Computed values

With DFT-r2SCAN, we obtain for ScAg8Al4 (I4/mmm) a cell volume of 447.2 Å³ and a number of atoms in the cell of 26.
Calculations on monoclinic Pd₆In₃Sn₅ intermetallic (Cm) with PET-OMAD-S (machine-learned potential) yield a cell volume of 576.7 Å³, a number of atoms in the cell of 28 and a volume per atom of 20.60 Å³.
With DFT-r2SCAN, we obtain for tetragonal Ti₄Mn₃Fe intermetallic (P4/mmm) a cell volume of 103.5 Å³ and a number of atoms in the cell of 8.
With DFT-PBEsol, we obtain for hexagonal tungsten gallium carbide W₃GaC₂ (P6₃/mmc) a cell volume of 146.8 Å³ and a number of atoms in the cell of 12.